Simulation summary

We ran r2SCAN+rVV10 on Mn₇Ge₃ in Cmcm and found that its unit-cell volume (Z = 4) is 576.8 Å³ and its volume per atom is 14.42 Å³.
We ran MACE-MPA-0 (machine-learned potential) on NbIr2 in P6/mmm and found that its volume of the conventional unit cell (3 atoms) is 47.06 Å³ and its volume per atom is 15.69 Å³.
We ran RPBE on Li₂TaNbO₆ in P4/m and found that its unit cell volume is 117.5 Å³ and its number of formula units Z is 1.
When In₄NAs₃ in Amm2 is calculated with r2SCAN meta-GGA, the volume of the unit cell is 397.2 Å³ and the number of formula units Z is 2.
We ran HISS+SOC on MgHgSn₂As₄ in I-4 and found that its volume of the conventional unit cell is 438.5 Å³ and its number of atoms in the cell is 16.
When Mg₃NiAu₂ in P4/mmm is calculated with r2SCAN meta-GGA, the unit cell volume is 97.12 Å³, the number of atoms in the cell is 6 and the volume per atom is 16.19 Å³.
We ran DFT (PBE) on TiTaRu₂ in Fm-3m and found that its unit cell volume (16 atoms) is 245.1 Å³.
We ran r2SCAN meta-GGA on Pd₂Ge in P4/nmm and found that its cell volume V (Z = 2) is 92.88 Å³.
We ran PET-OMat-S (machine-learned potential) on TaFe₆In in P4/mmm and found that its volume of the conventional unit cell (Z = 1) is 107.0 Å³.
When BiSb₃ in P2₁/m is calculated with r2SCAN meta-GGA, the volume of the conventional unit cell (8 atoms) is 265.7 Å³.
When Mo₄Cu in I4/m is calculated with PET-OMat-S (machine-learned potential), the unit cell volume is 151.8 Å³ and the number of atoms in the cell is 10.
We ran EAM (force field) on WTaCuAl₅ in P4/mmm and found that its cell volume V (Z = 1) is 128.6 Å³.
When SbScS₂Te in Cm is calculated with SevenNet-l3i5+D3(BJ) (machine-learned potential), the volume of the conventional unit cell (Z = 4) is 491.2 Å³ and the volume per atom is 24.56 Å³.
When CuMg₂InSe₄ in I-4 is calculated with r2SCANh, the unit cell volume (16 atoms) is 405.8 Å³.
When chalcopyrite AgInSe₂ in I-42d is calculated with HSE06+D3, the volume of the conventional unit cell (Z = 4) is 430.4 Å³.
When ZnGeAs₂ in R3m is calculated with SevenNet-0 (machine-learned potential), the unit-cell volume (hexagonal axes, 12 atoms) is 284.9 Å³ and the volume per atom is 23.74 Å³.
We ran HSEsol on BaGe₂S₅ in P31m and found that its unit cell volume is 191.0 Å³ and its number of atoms in the cell is 8.
We ran HISS on CdPb4SSe4 in I-4m2 and found that its unit-cell volume (20 atoms) is 726.8 Å³.
When SiPS in Pnma is calculated with r2SCAN meta-GGA, the unit cell volume (Z = 8) is 520.8 Å³.
We ran DFT-LDA on Sr₂AgCuO₄ in P4/mmm and found that its cell volume (8 atoms) is 106.2 Å³.
We ran rigid-ion Morse (force field) on TiO₂ in P3₂21 (remark: doubtful) and found that its unit cell volume is 172.7 Å³, its number of formula units Z is 3 and its volume per atom is 19.19 Å³.
When AlSbSe₃ in C2/m is calculated with MACE-MPA-0+D3(BJ) (machine-learned potential), the volume of the conventional unit cell (Z = 4) is 537.5 Å³.
We ran r2SCAN meta-GGA on LiVTe₂ in C2/m and found that its cell volume V (Z = 2) is 187.8 Å³.
When Cd2ZnTe3 in Cc is calculated with bond-order (force field), the volume of the unit cell (Z = 4) is 759.9 Å³.
We ran PET-OMat-S (machine-learned potential) on Ir2NiSi6 in I4/mmm and found that its volume of the unit cell is 267.2 Å³, its number of formula units Z is 2 and its volume per atom is 14.85 Å³.
We ran r2SCAN meta-GGA on Li₄Cl₃Br in Pm-3m and found that its unit-cell volume is 141.8 Å³ and its number of atoms in the cell is 8.
When SnSSe in P21/m is calculated with DFT-LDA, the unit cell volume is 137.9 Å³, the number of atoms in the cell is 6 and the volume per atom is 22.99 Å³.
We ran PET-OMat-S (machine-learned potential) on V₅B₂Si in I4/mcm and found that its conventional cell volume is 359.8 Å³ and its number of atoms in the cell is 32.
When BaPt2Zn2 in I4/mmm is calculated with DFT (PBEsol), the cell volume is 203.3 Å³ and the number of atoms in the cell is 10.
When VRe in Pm-3m is calculated with optB88-vdW, the unit-cell volume is 28.11 Å³ and the number of formula units Z is 1.
We ran EAM (force field) on NiAu in P4/nmm and found that its unit cell volume (Z = 2) is 56.13 Å³.
When Ag₄P₃ in P6/mmm is calculated with r2SCAN+rVV10, the volume of the conventional unit cell (14 atoms) is 289.0 Å³.